First-principles data

crystal; space group; system; theory; remark; result
TaAsO5; P4/n; -; PBEsol; -; static ε_r 17.3
ZrNi4B4; P42/nmc; -; r2SCAN; -; worst-axis ρ_0λ 13.9 ×10⁻¹⁶ Ω m²
Sr2NiPt4Sn3; P-4m2; -; r2SCAN; -; formation enthalpy -0.70 eV atom⁻¹
V2NiRh; I4/mmm; -; r2SCAN; -; "V 3d partial density of states at the Fermi level per eV per V atom 1.25; Ni 3d partial density of states at the Fermi level per eV per Ni atom 0.36; Rh 4d partial density of states at the Fermi level per eV per Rh atom 0.38"
SrCaMo2O8; I-4m2; (100) surface, ending in 2 O over SrCaMo2O4, from the bulk band edges; r2SCAN; -; valence band maximum below the vacuum level 8.06 eV
ScNi3Zn9; C2/m; -; r2SCAN; -; "ε_2^inter(3 eV) 14; ε_2^inter(5 eV) 7.4"
kesterite Ag2ZnSiSe4; -; N on the Se site (NSe); HSE06; -; "transition level ε(0/-1) measured from the VBM 0.09 eV; transition level ε(0/-1) measured down from the CBM 1.88 eV"
AgSnTeO6; C2/c; -; r2SCAN; -; "conduction-band density-of-states effective mass 6.6 m_0; effective density of states for electrons at T = 300 K 4.2e+20 cm⁻³; E(next same-spin CB) − E(lowest CB) 1.74 eV; hole mass 1.6 m_0; valence-band density-of-states effective mass 3.3 m_0; effective density of states in the valence band at 300 K 1.5e+20 cm⁻³"
ordered YTe0.5Se0.5; R3m; -1.5% uniaxial strain along [11-20]; HSE06; -; "electronic density of states near the Fermi level (within about 0.2 eV) 0.109 states/eV per atom; total energy per atom referenced to zero strain 1.689 meV/atom; stress along the uniaxial loading direction (positive for tension) -1.385 GPa"
perovskite calcium ferrate(IV); Pnma; neutral missing Ca atom (VCa), Ca-rich; r2SCAN+U; -; "formation energy before relaxation 10.13 eV; ΔM_tot -2 μ_B"
V3WMo3; P2_1/m; -; r2SCAN; -; "C11 353 GPa; C12 220 GPa; C13 166 GPa; C22 358 GPa; C23 164 GPa; C33 415 GPa"
Cs3BiO3; P213; -; r2SCAN+rVV10 and r2SCAN; -; "largest longitudinal component of the piezoelectric stress tensor in any direction 0.10 C/m²; effective d_33 along the optimum direction 4.6 pC/N; highest piezoelectric d constant for shear deformation 8.0 pC/N; magnitude of the piezoelectric charge constant under hydrostatic pressure 0.0 pC/N; highest longitudinal piezoelectric coefficient g 61.9 mV m/N; highest thickness coupling coefficient k_t² 0.4 %"
SrBON; P2_1/c; -; r2SCAN; -; "highest phonon frequency ω_max 1344 1/cm; highest long-wavelength LO phonon frequency ω_LO 1344 1/cm; average phonon wavenumber 517 1/cm; Debye temperature θ_D from the average phonon frequency 992 K; largest gap in the vibrational density of states (VDOS) 177 1/cm; E_ZPE 96.2 meV/atom"
germanium diselenide; Fdd2; -; r2SCAN+rVV10 and r2SCAN; -; "C44 7.3 GPa; C55 17.3 GPa; C66 13.5 GPa"
ZnInGaSe4; I-4; holes; r2SCAN with spin–orbit coupling; -; "S at carrier concentration 1e+18 cm⁻³ and T = 300 K 505 uV/K; S at carrier concentration 1e+19 cm⁻³ and T = 300 K 314 uV/K; S at carrier concentration 1e+20 cm⁻³ and T = 300 K 152 uV/K; S at carrier concentration 1e+21 cm⁻³ and T = 300 K 53 uV/K"
RuCo4Al5; P4/mmm; -; PET-OMat-S (machine-learned potential); -; "Hill shear modulus 105.0 GPa; Young's modulus E in the Hill approximation 263.2 GPa; C11 269.5 GPa; C12 130.2 GPa; C13 126.7 GPa; C33 296.4 GPa"
Cs2SeSO5; P1; -; PBEsol; -; formation enthalpy -1.47 eV atom⁻¹
lanthanum tantalate; Cmc2_1; Pd on the Ta site (PdTa), 25% Pd; PBEsol+SOC; -; "M_tot per cell 0.984 μ_B; magnitude of the largest atomic orbital magnetic moment 0.018 μ_B"
cuprous aluminum tetrachloride; P-42c; Mg on the Cu site (MgCu), in the growth that favours it most; r2SCAN with HSE06 band edges; -; defect formation energy at mid-gap 2.18 eV
AgLaPt2Al2; P-3m1; -; LAK; doubtful: it includes the strain energy of another functional's geometry; formation enthalpy -0.94 eV atom⁻¹
In4As3S; I-42m; -; r2SCAN+rVV10; -; density of states at the Fermi energy 0.25 per eV per atom
SrSbAsO6; P312; -; r2SCAN; without LO-TO splitting; maximum zone-center phonon frequency (no LO-TO splitting) 708 1/cm
sodium tetrachloropalladate; P4/ncc; -; r2SCAN; -; "mean Bader charge on sodium atoms 0.89 e; mean Bader charge on palladium atoms 0.66 e; mean Bader charge on chlorine atoms -0.61 e"
ordered PdSn0.5Ge0.5; P2_1/m; -; r2SCAN; -; "electric field gradient (EFG) V_zz at tin nuclei -8.43 ×10²¹ V/m²; EFG asymmetry (Sn) 0.45; electric field gradient (EFG) V_zz at germanium nuclei -5.56 ×10²¹ V/m²; EFG asymmetry (Ge) 0.80; absolute value of eQV_zz/h at the germanium nucleus 26.4 MHz; highest Ge NQR frequency 4.16 MHz"